Calculated properties

Task: estimate the r²SCAN result for YRhAl$_{11}$ in No. 12.
Answer: formation energy relative to the convex hull 68 meV per atom, cohesive energy of the solid 4.08 eV atom⁻¹, density of states at the Fermi energy 0.39 per eV per atom, band value of the electronic specific heat coefficient 12.0 mJ/(mol K²) and density 3.75 g/cm^3

Task: estimate the r²SCAN result for LuBiO2 in R-3m.
Answer: vib. entropy (50 K) 18.4 J/(mol K), vib. entropy (100 K) 45.6 J/(mol K), vib. entropy (200 K) 88.8 J/(mol K), vib. entropy (298 K) 121.2 J/(mol K), vib. entropy (600 K) 185.6 J/(mol K) and vib. entropy (1000 K) 235.6 J/(mol K)

Q: What does r²SCAN give for K$_2$Al(IO$_3$)$_6$ in No. 148?
A: The formation energy relative to the convex hull is 18 meV per atom, the cohesive energy of the solid is 3.17 eV atom⁻¹, the density of states at the Fermi energy is 0.28 per eV per atom, the band value of the electronic specific heat coefficient is 17.8 mJ/(mol K²), the density is 4.73 g/cm^3 and the formation enthalpy with spin-orbit coupling is -0.789 eV atom⁻¹.

Q: What does r²SCAN+rVV10, harmonic give for orthorhombic cadmium diphosphide (CdP2)?
A: The ratio of the frequencies just above and just below the lowest phonon gap in r2SCAN (1 for a gapless spectrum) is 1.06, the zero-point energy (r2SCAN) is 44.0 meV per atom and the S$_{vib}$(298 K, r2SCAN) is 87.9 J/(mol K).

Q: What does PET-MAD, harmonic, at constant volume, on a structure that the potential relaxed and DFT didn't give for HfSi$_3$ in No. 51?
A: The constant-volume heat capacity C$_V$ at 298 K (MLIP, harmonic approximation) is 86.0 J/(mol K).

Task: estimate the r²SCAN result for La12Co5Sb in Immm.
Answer: formation energy relative to the convex hull 59 meV per atom, cohesive energy of the solid 4.24 eV atom⁻¹, density of states at the Fermi energy 0.80 per eV per atom, band value of the electronic specific heat coefficient 33.8 mJ/(mol K²), density 6.82 g/cm^3 and formation enthalpy with spin-orbit coupling -0.165 eV atom⁻¹

Task: estimate the r²SCAN result for PrNi4B in P6/mmm.
Answer: formation energy relative to the convex hull 0.0 meV per atom, density of states at the Fermi energy 0.38 per eV per atom, band value of the electronic specific heat coefficient 5.46 mJ/(mol K²) and density 8.38 g/cm^3

Q: What does r²SCAN give for Y$_2$Ti$_4$Cu$_3$N$_3$ in No. 15?
A: The formation energy relative to the convex hull is 71 meV per atom, the cohesive energy of the solid is 5.48 eV atom⁻¹, the density of states at the Fermi energy is 0.65 per eV per atom, the band value of the electronic specific heat coefficient is 18.5 mJ/(mol K²) and the density is 6.06 g/cm^3.

Q: What does r²SCAN give for RbBe$_2$F$_5$ in No. 5?
A: The vib. entropy (50 K) is 25.6 J/(mol K), the vib. entropy (100 K) is 66.4 J/(mol K), the vib. entropy (200 K) is 134.4 J/(mol K), the vib. entropy (298 K) is 188.0 J/(mol K), the vib. entropy (600 K) is 303.2 J/(mol K) and the vib. entropy (1000 K) is 398.4 J/(mol K).

Task: estimate the r²SCAN result for HfVSi in No. 62.
Answer: formation energy relative to the convex hull 22 meV per atom, cohesive energy of the solid 6.00 eV atom⁻¹, density of states at the Fermi energy 0.58 per eV per atom, band value of the electronic specific heat coefficient 4.11 mJ/(mol K²), density 9.01 g/cm^3 and formation enthalpy with spin-orbit coupling -0.763 eV atom⁻¹

Q: What does r²SCAN+rVV10 give for Sr$_2$CaSe$_3$ in No. 71?
A: The C$_V$ at 50 K is 57.0 J/(mol K), the C$_V$ at 100 K is 111.6 J/(mol K), the C$_V$ at 200 K is 138.6 J/(mol K), the C$_V$ at 298 K is 144.6 J/(mol K), the C$_V$ at 600 K is 148.2 J/(mol K) and the C$_V$ at 1000 K is 149.4 J/(mol K).

Q: What does r²SCAN give for Mg$_5$NbIr$_6$ in No. 71?
A: The formation energy relative to the convex hull is 20 meV per atom, the cohesive energy of the solid is 5.30 eV atom⁻¹, the density of states at the Fermi energy is 0.34 per eV per atom, the band value of the electronic specific heat coefficient is 9.6 mJ/(mol K²), the density is 12.66 g/cm^3 and the formation enthalpy with spin-orbit coupling is -0.469 eV atom⁻¹.

Q: What does r²SCAN give for FeNi$_8$Si$_2$ in No. 71?
A: The formation energy relative to the convex hull is 56 meV per atom, the cohesive energy of the solid is 4.95 eV atom⁻¹, the density of states at the Fermi energy is 0.53 per eV per atom, the band value of the electronic specific heat coefficient is 13.8 mJ/(mol K²) and the density is 8.02 g/cm^3.

Q: What does r²SCAN give for TiCuAl2 in P4/mmm?
A: The lowest zone-center optical phonon frequency (negative if imaginary) is 171.6 cm^-1, the directionally averaged linear coefficient of thermal expansion (CTE) at 300 K is 11.12 ppm/K, the average Grüneisen parameter at 300 K is 1.632, the heat capacity C$_p$ at 300 K is 91.44 J/(mol K) and the absolute entropy at 298.15 K is 101.40 J/(mol K).

Q: What does first-order quasi-harmonic phonons in HSE06 (with r²SCAN's k-mesh correction) give for Ga$_2$SbP in No. 115?
A: The HSE06-calculated bulk modulus in the Reuss approximation at T = 300 K is 65.3 GPa, the α$_L$ (directional avg., 300 K, HSE06) is 6.1 ppm/K, the HSE06 Grüneisen parameter γ at 300 K is 0.78, the HSE06 isobaric heat capacity at 300 K is 92.0 J/(mol K), the thermal pressure coefficient γ$_V$ at 300 K calculated with HSE06 is 1.21 MPa/K and the vibrationally corrected HSE06 volume V at T = 300 K is 24.59 Å³ per atom.

Task: estimate the r²SCAN+rVV10 result for La$_4$Ag$_3$Sb$_8$ in No. 121.
Answer: formation energy relative to the convex hull 41 meV per atom, cohesive energy of the solid 4.11 eV atom⁻¹, density of states at the Fermi energy 0.38 per eV per atom, band value of the electronic specific heat coefficient 13.3 mJ/(mol K²), density 7.41 g/cm^3 and formation enthalpy with spin-orbit coupling -0.861 eV atom⁻¹

Q: What does r²SCAN give for glassy Ta$_{60}$Si$_{20}$N$_{20}$ (remark: a learned potential made the glass; some cells are partly ordered)?
A: The DOS at E$_F$ is 0.42 per eV per atom and the unrenormalized Sommerfeld coefficient γ is 1.19 ×10⁻⁴ k_B/K per atom.

Q: What does r²SCAN give for Ni$_7$Rh$_2$Cu in No. 2?
A: The formation energy relative to the convex hull is 23 meV per atom, the cohesive energy of the solid is 4.71 eV atom⁻¹, the density of states at the Fermi energy is 0.90 per eV per atom, the band value of the electronic specific heat coefficient is 21.1 mJ/(mol K²) and the density is 9.90 g/cm^3.

Task: estimate the r²SCAN+rVV10 result for glassy Ge$_{36}$Si$_{14}$Se$_{50}$ (at.%) (remark: a learned potential made the glass).
Answer: vibrational entropy (300 K) 4.46 k_B per atom and vibrational zero-point energy 32.1 meV per atom

Q: What does r²SCAN give for V$_5$RhPd$_4$ in No. 123?
A: The formation energy relative to the convex hull is 73 meV per atom, the cohesive energy of the solid is 4.78 eV atom⁻¹, the density of states at the Fermi energy is 0.80 per eV per atom, the band value of the electronic specific heat coefficient is 18.9 mJ/(mol K²) and the density is 9.23 g/cm^3.

Q: What does r²SCAN give for Cu2Nb8O21 in C2/m?
A: The C$_V$ at 50 K is 78 J/(mol K), the C$_V$ at 100 K is 220 J/(mol K), the C$_V$ at 200 K is 450 J/(mol K), the C$_V$ at 298 K is 577 J/(mol K), the C$_V$ at 600 K is 710 J/(mol K) and the C$_V$ at 1000 K is 750 J/(mol K).

Q: What does r²SCAN+U give for Ni2GaO4 in Fd-3m?
A: The vib. entropy (50 K) is 4.2 J/(mol K), the vib. entropy (100 K) is 23.8 J/(mol K), the vib. entropy (200 K) is 78.4 J/(mol K), the vib. entropy (298 K) is 127.4 J/(mol K), the vib. entropy (600 K) is 233.8 J/(mol K) and the vib. entropy (1000 K) is 319.2 J/(mol K).

Q: What does r²SCAN give for Sc6MoBi2 in P-62m?
A: The formation energy relative to the convex hull is 0.0 meV per atom, the cohesive energy of the solid is 4.28 eV atom⁻¹, the density of states at the Fermi energy is 0.37 per eV per atom, the band value of the electronic specific heat coefficient is 7.92 mJ/(mol K²), the density is 6.10 g/cm^3 and the formation enthalpy with spin-orbit coupling is -0.441 eV atom⁻¹.

Q: What does PBEsol+DMFT give for a (110) surface slab of MgIr$_8$ (about 12 Å thick ({100} on the underlying cubic axes), with Co for the outermost Ir)?
A: The Sommerfeld parameter γ is 109.53 mJ/(mol K²).